Ga$_2$SiO$_4$F$_2$ in Pnma, No. 62, at 600 kelvin by DFT-r2SCAN → phonon frequency at which cumulative κ$_{lat}$ reaches 50% of the total 70 cm⁻¹, phonon frequency at which cumulative κ$_{lat}$ reaches 90% of the total 149 cm⁻¹
Al$_5$P$_3$Se$_3$ in Pmm2, No. 25, at 300 kelvin by DFT-r2SCAN → phonon frequency at which cumulative κ$_{lat}$ reaches 50% of the total 65 cm⁻¹, phonon frequency at which cumulative κ$_{lat}$ reaches 90% of the total 174 cm⁻¹
elpasolite Cs$_2$KCrF$_6$, at 300 kelvin by r²SCAN+U → phonon frequency at which cumulative κ$_{lat}$ reaches 50% of the total 40 cm⁻¹, phonon frequency at which cumulative κ$_{lat}$ reaches 90% of the total 120 cm⁻¹
CuV(PO4)2 in P21/m, at 300 K by DFT-r2SCAN → phonon frequency at which cumulative κ$_{lat}$ reaches 50% of the total 63 cm⁻¹, phonon frequency at which cumulative κ$_{lat}$ reaches 90% of the total 186 cm⁻¹
stannite Cu$_2$CdGeSe$_4$ in I$\bar{4}$2m, No. 121, at 300 kelvin by DFT-r2SCAN → phonon frequency at which cumulative κ$_{lat}$ reaches 50% of the total 26 cm⁻¹, phonon frequency at which cumulative κ$_{lat}$ reaches 90% of the total 68 cm⁻¹
SrB$_2$O$_4$ in P2$_1$/c, No. 14, at 600 kelvin by DFT-r2SCAN → phonon frequency at which cumulative κ$_{lat}$ reaches 50% of the total 91 cm⁻¹, phonon frequency at which cumulative κ$_{lat}$ reaches 90% of the total 594 cm⁻¹
MgSn(AsO$_4$)$_2$ in C2/m, No. 12, at 300 kelvin by DFT-r2SCAN → phonon frequency at which cumulative κ$_{lat}$ reaches 50% of the total 70 cm⁻¹, phonon frequency at which cumulative κ$_{lat}$ reaches 90% of the total 208 cm⁻¹
Ag$_4$SiO$_4$ in P4$_2$/n, No. 86, at 300 kelvin by DFT-r2SCAN → phonon frequency at which cumulative κ$_{lat}$ reaches 50% of the total 42 cm⁻¹, phonon frequency at which cumulative κ$_{lat}$ reaches 90% of the total 256 cm⁻¹